Computed values

HSE06 run on Sc₂Zn₃Si [Fmmm, No. 69] finished: volume of the unit cell = 818.4 Å³, number of atoms in the cell = 48
PBE0+SOC run on In₂Ga₃BAs₆ [Pmm2, No. 25] finished: conventional cell volume (12 atoms) = 274.4 Å³, volume per atom = 22.87 Å³
r2SCANh run on Ba₃In₂O₆ [I4/mmm, No. 139] finished: volume of the unit cell = 379.7 Å³, number of formula units Z = 2
BLYP run on LaPdAl₅ [P4/mmm, No. 123] finished: volume of the unit cell (7 atoms) = 149.6 Å³
PBEsol run on RuPt₂ [Immm, No. 71] finished: cell volume (Z = 2) = 86.55 Å³
optB86b-vdW run on scandium oxyiodide (ScOI) [P4/nmm, No. 129] finished: volume of the unit cell = 124.7 Å³, number of atoms in the cell = 6
r2SCAN run on Sc₄IrAl₃ [Pmmm, No. 47] finished: volume of the conventional unit cell (8 atoms) = 147.5 Å³
HSE06 run on InSbS₂ [P4/mmm, No. 123] finished: conventional cell volume (4 atoms) = 91.47 Å³